Computed values

cubic MoAu3 in Fm-3m, cubic by DFT (PBEsol) (remark: not the ground state) => density ρ 17.16 g/cm³, a-axis lattice constant 6.429 Å, mean nearest-neighbour (NN) distance of gold for a coordination number of 8 2.784 Å